formula; symmetry; system; method; TC^MFA (HSE06 total-energy mapping) [K]; Weiss temperature θ from exchange constants fitted to HSE06 spin-configuration energies [K]; magnon bandwidth W from a fit to HSE06 energies of magnetic configurations [meV]; magnon stiffness by total-energy mapping with HSE06 [meV Å²]
VAlO3; R3c, #161; transition: Curie; HSE06 fit to orders; 65; 65; 38; 29